When CsPS4 in C2/m is calculated with LDA, the inverse absorption coefficient α⁻¹ at 30.4 nm from time-dependent density functional theory is 213.9 nm, the inverse absorption coefficient α⁻¹ at 58.4 nm from time-dependent density functional theory is 13.8 nm, the reflectivity at 30.4 nm (TDDFT) is 0.26 %, the reflectivity at 58.4 nm (TDDFT) is 9.7 % and the attenuation length at λ = 30.4 nm normalized to its value at λ = 58.4 nm is 15.5.
We ran PBEsol on ZnO in F-43m (at 8 GPa) and found that its lattice thermal conductivity (κxx + κyy + κzz)/3 at 300 K is 42.54 W/(m·K) and its isotropic average of the lattice thermal conductivity tensor at 300 K in the absence of isotopic disorder is 47.83 W/(m·K). Experimentally, ZnO (wurtzite, P63mc) at ambient pressure has a thermal conductivity of 60 W/(m K) (300 K).
We ran PBE+D3(BJ) on a sheet of HfTiS2Se2 in Pm (1 layer) and found that its cleavage energy Ecl is 0.47 J m⁻².
We ran PBEsol on Y4Sb3P in Pm-3m, No. 221 and found that its polycrystalline transverse sound velocity is 2.691 km/s and its elastic-constant Debye temperature TD is 296.2 K.